Simulation summary

wurtzite MgTe / PET-OMat-S+D3(BJ) (machine-learned potential) / unit cell volume (4 atoms): 132.2 Å³
La2CoIr3 [R-3m] / HSE06 / unit cell volume (hexagonal axes): 324.1 Å³ / number of formula units Z: 3
Ge3MoSe6 [P-1] / r2SCAN+rVV10 / cell volume V: 2049 Å³ / number of formula units Z: 8
Ag3AsS4 [Pmn21] / r2SCAN+rVV10 / unit cell volume: 348.8 Å³ / number of formula units Z: 2
NaCl-type NNp / HSE06 (remark: doubtful) / volume of the conventional unit cell (Z = 4): 120.1 Å³
BCNa [P-6m2] / r2SCAN+rVV10 / volume of the conventional unit cell (Z = 1): 28.23 Å³
Fe2PdPt [Pmmm] / RPBE / conventional cell volume: 57.42 Å³ / number of formula units Z: 1 / volume per atom: 14.35 Å³
Ba2Cr2O5 [Pbam] / PBE+U / volume of the unit cell (Z = 2): 264.2 Å³
ordered Ca0.25Sr0.75S [P4/mmm] / HSE06 / unit cell volume: 211.7 Å³ / number of atoms in the cell: 8
ordered Ta0.5Nb0.5C [P-6m2] / PBE / cell volume V (4 atoms): 52.89 Å³
Heusler Co2GeTi / PBEsol / unit-cell volume: 191.6 Å³ / number of atoms in the cell: 16 / volume per atom: 11.98 Å³
CdGa2S4 [P-42c] / r2SCAN / unit cell volume (14 atoms): 313.9 Å³
C2ClFN4Na6 [P-3m1] / HSE06 / unit cell volume: 212.8 Å³ / number of formula units Z: 1
Ga5InP6 [P31m] / AM05 / unit-cell volume: 251.1 Å³ / number of atoms in the cell: 12
Bi6Cu3IS10 [Pnma] / revPBE / conventional cell volume (80 atoms): 2050 Å³ / volume per atom: 25.63 Å³
SrLa2TiO6 [C2/m] / r2SCAN+D3(BJ)-ATM / volume of the unit cell: 288.2 Å³ / number of formula units Z: 2
CaKMnO4 [Fdd2] / r2SCAN / unit-cell volume: 841.1 Å³ / number of formula units Z: 8
As4LaMn4Rb [C2/m] / MACE-MPA-0 (machine-learned potential) / conventional cell volume (Z = 2): 391.6 Å³ / volume per atom: 19.58 Å³
AlTa2Zn [I4/mmm] / SOGGA / cell volume (Z = 2): 127.3 Å³ / volume per atom: 15.92 Å³
ZnNi2Sb [Fm-3m] / r2SCAN / cell volume V (16 atoms): 217.9 Å³
Pt4Sc5Si6 [Immm] / r2SCAN / volume of the conventional unit cell (30 atoms): 496.8 Å³
ordered ScTe0.5S0.5 [P4/mmm] / PET-OMAD-S (machine-learned potential) / conventional cell volume (4 atoms): 84.19 Å³
Al3Mo4Pt [Fmm2] / SevenNet-l3i5 (machine-learned potential) / conventional cell volume: 495.3 Å³ / number of formula units Z: 4 / volume per atom: 15.48 Å³
TiWN2 [P4/mmm] / PBE / unit-cell volume: 39.75 Å³ / number of formula units Z: 1
HfTi5Si4 [P4/m] / PET-MAD-S 1.6 (machine-learned potential) / unit-cell volume: 156.6 Å³ / number of formula units Z: 1
K2Ti4O9 [C2/m] / r2SCAN+rVV10 / unit cell volume: 784.8 Å³ / number of formula units Z: 4
LiS2Sc [R-3m] / r2SCAN / cell volume (hexagonal axes): 215.5 Å³ / number of atoms in the cell: 12 / volume per atom: 17.96 Å³
AsGa5InSb5 [P3m1] / PET-MAD-S 1.6 (machine-learned potential) / unit-cell volume: 345.8 Å³ / number of atoms in the cell: 12
NaCl-type LaP / PBE+D3 / unit-cell volume (Z = 4): 216.6 Å³
AgCu3Ga8V2Zr2 [Fmm2] / PBEsol / cell volume V: 975.0 Å³ / number of formula units Z: 4
ordered HfSi0.5Ge0.5 [Amm2] / PBEsol / unit cell volume (8 atoms): 137.3 Å³
AlNaTe2 [R-3m] / MS-B86bl / unit-cell volume (hexagonal axes, 12 atoms): 332.4 Å³